Computed values

Ca2MnPd3Sb4 (space group P-4m2) by r²SCAN -> electrons per atom (filled shells, Sb 5p) 3.9, band centre from the Fermi level (filled shells, Sb 5p) -3.34 eV
C6H8CdI2N4 (space group C2/c) by r²SCAN+rVV10 -> electrons per atom (filled shells, H 1s) 0.7, band centre from the valence band top (filled shells, H 1s) -7.33 eV, electrons per atom (filled shells, I 5p) 5.6, band centre from the valence band top (filled shells, I 5p) -1.19 eV
C12H24N2O6S2V (space group P1) by r²SCAN+rVV10 -> electrons per atom (filled shells, N 2p) 3.7, band centre from the valence band top (filled shells, N 2p) -5.85 eV, electrons per atom (filled shells, H 1s) 0.6, band centre from the valence band top (filled shells, H 1s) -6.20 eV, electrons per atom (filled shells, V 3d) 3.1, band centre from the valence band top (filled shells, V 3d) -2.98 eV
SrLaCuGaO5 (space group Cc) by r²SCAN+U -> electrons per atom (filled shells, Ga 4s) 0.5, band centre from the valence band top (filled shells, Ga 4s) -6.16 eV, electrons per atom (filled shells, Ga 4p) 0.8, band centre from the valence band top (filled shells, Ga 4p) -3.85 eV, electrons per atom (filled shells, O 2p) 5.0, band centre from the valence band top (filled shells, O 2p) -2.74 eV
InVF4 (space group C2/c) by r²SCAN+U -> electrons per atom (filled shells, F 2p) 5.6, band centre from the valence band top (filled shells, F 2p) -5.52 eV
ZrMn6GaGe5 (space group P-6m2) by r²SCAN -> electrons per atom (filled shells, Ga 4p) 2.5, band centre from the Fermi level (filled shells, Ga 4p) -3.17 eV, electrons per atom (filled shells, Ge 4s) 1.4, band centre from the Fermi level (filled shells, Ge 4s) -8.87 eV, electrons per atom (filled shells, Ge 4p) 2.9, band centre from the Fermi level (filled shells, Ge 4p) -3.58 eV
ZrTiGa (space group P4/nmm) by r²SCAN -> electrons per atom (filled shells, Zr 4d) 3.0, band centre from the Fermi level (filled shells, Zr 4d) -1.33 eV, electrons per atom (filled shells, Ti 3d) 2.9, band centre from the Fermi level (filled shells, Ti 3d) -1.20 eV, electrons per atom (filled shells, Ga 4s) 1.2, band centre from the Fermi level (filled shells, Ga 4s) -6.46 eV
Bi2Sn3Se6 (space group R-3m) by r²SCAN+rVV10 -> electrons per atom (filled shells, Se 4p) 4.5, band centre from the valence band top (filled shells, Se 4p) -3.08 eV
CaIn4Ga2 (space group P4/nbm) by r²SCAN -> electrons per atom (filled shells, Ga 4p) 2.5, band centre from the Fermi level (filled shells, Ga 4p) -3.24 eV
SnV2O7 (space group Pa-3) by r²SCAN -> electrons per atom (filled shells, Sn 5s) 0.5, band centre from the valence band top (filled shells, Sn 5s) -6.51 eV, electrons per atom (filled shells, Sn 5p) 0.8, band centre from the valence band top (filled shells, Sn 5p) -4.19 eV, electrons per atom (filled shells, V 3d) 2.9, band centre from the valence band top (filled shells, V 3d) -3.12 eV
Cu2ZnGeTe4 (space group I-42m) by r²SCAN+rVV10 -> electrons per atom (filled shells, Cu 3d) 9.8, band centre from the Fermi level (filled shells, Cu 3d) -2.59 eV, electrons per atom (filled shells, Zn 3d) 10, band centre from the Fermi level (filled shells, Zn 3d) -7.62 eV, electrons per atom (filled shells, Ge 4s) 1.5, band centre from the Fermi level (filled shells, Ge 4s) -9.80 eV
CuCo2(PO4)2 (space group P-1) by r²SCAN+U -> electrons per atom (filled shells, Cu 3d) 9.2, band centre from the valence band top (filled shells, Cu 3d) -2.14 eV, electrons per atom (filled shells, Co 3d) 7.2, band centre from the valence band top (filled shells, Co 3d) -2.59 eV, electrons per atom (filled shells, P 3p) 1.0, band centre from the valence band top (filled shells, P 3p) -6.05 eV
Rb2NbCl4F2 (space group C2/m) by r²SCAN+rVV10 -> electrons per atom (filled shells, Rb 4p) 6.0, band centre from the valence band top (filled shells, Rb 4p) -10.67 eV, electrons per atom (filled shells, Nb 4d) 2.9, band centre from the valence band top (filled shells, Nb 4d) -4.31 eV, electrons per atom (filled shells, Cl 3p) 5.5, band centre from the valence band top (filled shells, Cl 3p) -3.55 eV
SrCeCuSe2S (space group Cmcm) by r²SCAN+rVV10 -> electrons per atom (filled shells, Ce 5d) 1.9, electrons per atom (filled shells, Ce 4f) 1.3, band centre from the valence band top (filled shells, Ce 4f) -0.28 eV, electrons per atom (filled shells, Cu 3d) 9.7, band centre from the valence band top (filled shells, Cu 3d) -2.77 eV, electrons per atom (filled shells, Se 4p) 4.9
C12H11ClN2O8 (space group C2/c) by r²SCAN+rVV10 -> electrons per atom (filled shells, N 2p) 3.5, band centre from the valence band top (filled shells, N 2p) -6.25 eV, electrons per atom (filled shells, Cl 3p) 1.4, band centre from the valence band top (filled shells, Cl 3p) -6.98 eV
La3Pd6Al2 (space group Im-3m) by r²SCAN -> electrons per atom (filled shells, Al 3p) 2.0, band centre from the Fermi level (filled shells, Al 3p) -2.83 eV
Ca2Ag3AuGa4 (space group P-4m2) by r²SCAN -> electrons per atom (filled shells, Ag 4d) 9.7, band centre from the Fermi level (filled shells, Ag 4d) -5.44 eV, electrons per atom (filled shells, Au 5d) 9.6, band centre from the Fermi level (filled shells, Au 5d) -5.04 eV, electrons per atom (filled shells, Ga 4s) 1.4, band centre from the Fermi level (filled shells, Ga 4s) -6.36 eV
Rb3Tl2Cl3F2 (space group I4/mmm) by r²SCAN+rVV10 -> electrons per atom (filled shells, Cl 3p) 5.8, band centre from the valence band top (filled shells, Cl 3p) -1.28 eV, electrons per atom (filled shells, F 2p) 5.6, band centre from the valence band top (filled shells, F 2p) -2.48 eV
CrGeSbO6 (space group P4_2nm) by r²SCAN+U -> electrons per atom (filled shells, Sb 5s) 0.7, band centre from the valence band top (filled shells, Sb 5s) -9.06 eV, electrons per atom (filled shells, Sb 5p) 1.1, band centre from the valence band top (filled shells, Sb 5p) -5.68 eV, electrons per atom (filled shells, O 2p) 5.0, band centre from the valence band top (filled shells, O 2p) -3.58 eV
Gd2Si2O7 (space group P2_1/c) by r²SCAN -> electrons per atom (filled shells, O 2p) 5.1, band centre from the valence band top (filled shells, O 2p) -2.19 eV
FrRb2I3 (space group P-3m1) by r²SCAN+rVV10 -> electrons per atom (filled shells, Rb 4p) 6.0, band centre from the valence band top (filled shells, Rb 4p) -9.37 eV, electrons per atom (filled shells, I 5p) 5.7, band centre from the valence band top (filled shells, I 5p) -0.41 eV
Mn2RhPt9 (space group P4/mmm) by r²SCAN -> electrons per atom (filled shells, Mn 3d) 5.5, band centre from the Fermi level (filled shells, Mn 3d) -2.97 eV, electrons per atom (filled shells, Rh 4d) 8.2, band centre from the Fermi level (filled shells, Rh 4d) -2.72 eV, electrons per atom (filled shells, Pt 5d) 9.0, band centre from the Fermi level (filled shells, Pt 5d) -3.53 eV
HfCuGe2 (space group P4/nmm) by r²SCAN -> electrons per atom (filled shells, Hf 5d) 3.3, band centre from the Fermi level (filled shells, Hf 5d) -2.60 eV, electrons per atom (filled shells, Cu 3d) 9.7, band centre from the Fermi level (filled shells, Cu 3d) -3.41 eV, electrons per atom (filled shells, Ge 4s) 1.4, band centre from the Fermi level (filled shells, Ge 4s) -8.83 eV
Pt3Zn2Ga (space group Cmmm) by r²SCAN -> electrons per atom (filled shells, Ga 4p) 2.5, band centre from the Fermi level (filled shells, Ga 4p) -5.18 eV